{"compound": "C5H11N13O7", "space_group": "No. 2", "method": "r²SCAN+rVV10 shifted to the HSE06 gap", "long-wavelength index of refraction": 1.76, "high-frequency dielectric constant": 3.10, "optical constant n at 589 nm": 1.81, "birefringence Δn at long wavelengths": 0.468, "birefringence at 589 nm": 0.523, "νd": 21}
{"compound": "K4OI2", "space_group": "No. 139", "method": "r²SCAN+rVV10 shifted to the HSE06 gap", "long-wavelength index of refraction": 1.70, "high-frequency dielectric constant": 2.90, "optical constant n at 589 nm": 1.75, "birefringence Δn at long wavelengths": 0.014, "birefringence at 589 nm": 0.015, "direct absorption onset at α = 1 μm⁻¹ [eV]": 2.92}
{"compound": "C5HF4N", "space_group": "Pnma", "method": "r²SCAN+rVV10 shifted to the HSE06 gap", "long-wavelength index of refraction": 1.67, "high-frequency dielectric constant": 2.77, "optical constant n at 589 nm": 1.70, "birefringence Δn at long wavelengths": 0.315, "birefringence at 589 nm": 0.349, "νd": 26}
{"compound": "Sr3Al2MoO9", "space_group": "P-3m1", "method": "r²SCAN shifted to the HSE06 gap", "long-wavelength index of refraction": 2.15, "high-frequency dielectric constant": 4.64, "optical constant n at 589 nm": 2.26, "birefringence Δn at long wavelengths": 0.022, "birefringence at 589 nm": 0.026, "direct absorption onset at α = 1 μm⁻¹ [eV]": 2.91}
{"compound": "Bi2GeTe4", "space_group": "No. 166", "method": "r²SCAN+rVV10 shifted to the HSE06 gap", "long-wavelength index of refraction": 5.46, "high-frequency dielectric constant": 29.8, "optical constant n at 589 nm": 6.51, "birefringence Δn at long wavelengths": 0.251, "birefringence at 589 nm": 1.084, "direct absorption onset at α = 1 μm⁻¹ [eV]": 1.08}
{"compound": "RhKO2", "space_group": "No. 194", "method": "r²SCAN shifted to the HSE06 gap", "long-wavelength index of refraction": 2.29, "high-frequency dielectric constant": 5.25, "optical constant n at 589 nm": 2.39, "birefringence Δn at long wavelengths": 0.338, "birefringence at 589 nm": 0.411, "νd": 16}
{"compound": "LuInB2O6", "space_group": "No. 148", "method": "r²SCAN shifted to the HSE06 gap", "long-wavelength index of refraction": 1.79, "high-frequency dielectric constant": 3.19, "optical constant n at 589 nm": 1.80, "birefringence Δn at long wavelengths": 0.065, "birefringence at 589 nm": 0.068, "νd": 61}
{"compound": "BaTiO3 (barium titanate)", "space_group": "No. 12", "method": "r²SCAN shifted to the HSE06 gap", "long-wavelength index of refraction": 1.93, "high-frequency dielectric constant": 3.71, "optical constant n at 589 nm": 1.96, "birefringence Δn at long wavelengths": 0.116, "birefringence at 589 nm": 0.124, "νd": 34, "experiment": "BaTiO3 (P4mm): electronic permittivity = 5.8 (from n squared); BaTiO3 (perovskite): refractive index = 2.4 (optical); BaTiO3 (phase not stated): size of the birefringence = 0.061 (single crystal, at 546 nm, melt-grown, ferroelectric phase)"}